crystal	symmetry	theory	result
SrAgGa₂Ge	No. 44	r2SCAN	nearest neighbours (Ga–Ge) 2.52 Å; nearest neighbours (Ag–Ga) 2.62 Å; nearest neighbours (Ga–Ga) 2.64 Å; nearest neighbours (Sr–Ge) 3.34 Å
LiZnBO3	P-1	r2SCAN	nearest neighbours (B–O) 1.37 Å; nearest neighbours (Li–O) 1.91 Å; nearest neighbours (Zn–O) 1.91 Å